Computed values

With WC, we obtain for PbZnSSe [P3m1] a volume of 25.5 Å³ per atom.